First-principles data

| Crystal | Space group | Case | Theory | Remark | Result |
|---|---|---|---|---|---|
| K4PbO4 | P-1 | electrons | r2SCAN + SOC | - | Seebeck coefficient at 900 K and a carrier concentration of 1e+18 cm⁻³ -566 uV/K; Seebeck coefficient at 900 K and a carrier concentration of 1e+19 cm⁻³ -369 uV/K; Seebeck coefficient at 900 K and a carrier concentration of 1e+20 cm⁻³ -182 uV/K; Seebeck coefficient at 900 K and a carrier concentration of 1e+21 cm⁻³ -43 uV/K |
| Sr3WN4 | Pmn21 | holes | HSE06 + SOC | - | Seebeck coefficient at 900 K and a carrier concentration of 1e+18 cm⁻³ 808 uV/K; Seebeck coefficient at 900 K and a carrier concentration of 1e+19 cm⁻³ 610 uV/K; Seebeck coefficient at 900 K and a carrier concentration of 1e+20 cm⁻³ 413 uV/K; Seebeck coefficient at 900 K and a carrier concentration of 1e+21 cm⁻³ 225 uV/K |
| laurionite-type lead hydroxyiodide | - | mobile electrons | r2SCAN + SOC | - | Seebeck coefficient at 900 K and a carrier concentration of 1e+18 cm⁻³ -727 uV/K; Seebeck coefficient at 900 K and a carrier concentration of 1e+19 cm⁻³ -528 uV/K; Seebeck coefficient at 900 K and a carrier concentration of 1e+20 cm⁻³ -331 uV/K; Seebeck coefficient at 900 K and a carrier concentration of 1e+21 cm⁻³ -141 uV/K |
| MgZnSn$_{2}$As$_{4}$ | I$\bar{4}$, #82 | mobile electrons | HSE06 + SOC | - | Seebeck coefficient at 900 K and a carrier concentration of 1e+18 cm⁻³ -335 uV/K; Seebeck coefficient at 900 K and a carrier concentration of 1e+19 cm⁻³ -177 uV/K; Seebeck coefficient at 900 K and a carrier concentration of 1e+20 cm⁻³ -127 uV/K |
| CuInZrSe3 | Cmcm | holes | r2SCAN + SOC | The undoped crystal's own electrons and holes change the coefficient by 10 μV/K or more up to 10¹⁹ per cm³ at 600 K and up to 10²⁰ at 900 K, and the second set's often at heavier doping and lower temperature too. Those values hang on the gap, and on giving electrons and holes the same relaxation time. r2SCAN usually makes a gap too narrow. HSE06 gives these bands a gap of 0.78 eV | Seebeck coefficient at 900 K and a carrier concentration of 1e+18 cm⁻³ 0 uV/K; Seebeck coefficient at 900 K and a carrier concentration of 1e+19 cm⁻³ 123 uV/K; Seebeck coefficient at 900 K and a carrier concentration of 1e+20 cm⁻³ 267 uV/K; Seebeck coefficient at 900 K and a carrier concentration of 1e+21 cm⁻³ 115 uV/K |
| AgAlS2 | P3m1 | electrons | HSE06 + SOC | - | Seebeck coefficient at 900 K and a carrier concentration of 1e+18 cm⁻³ -682 uV/K; Seebeck coefficient at 900 K and a carrier concentration of 1e+19 cm⁻³ -485 uV/K; Seebeck coefficient at 900 K and a carrier concentration of 1e+20 cm⁻³ -291 uV/K; Seebeck coefficient at 900 K and a carrier concentration of 1e+21 cm⁻³ -114 uV/K |
| La$_{2}$ScSbO$_{7}$ | Imma, #74 | mobile electrons | r2SCAN + SOC | - | Seebeck coefficient at 900 K and a carrier concentration of 1e+18 cm⁻³ -578 uV/K; Seebeck coefficient at 900 K and a carrier concentration of 1e+19 cm⁻³ -380 uV/K; Seebeck coefficient at 900 K and a carrier concentration of 1e+20 cm⁻³ -193 uV/K; Seebeck coefficient at 900 K and a carrier concentration of 1e+21 cm⁻³ -55 uV/K |
| γ-SnF2 | P41212 | holes | HSE06 + SOC | - | Seebeck coefficient at 900 K and a carrier concentration of 1e+18 cm⁻³ 675 uV/K; Seebeck coefficient at 900 K and a carrier concentration of 1e+19 cm⁻³ 477 uV/K; Seebeck coefficient at 900 K and a carrier concentration of 1e+20 cm⁻³ 282 uV/K; Seebeck coefficient at 900 K and a carrier concentration of 1e+21 cm⁻³ 115 uV/K |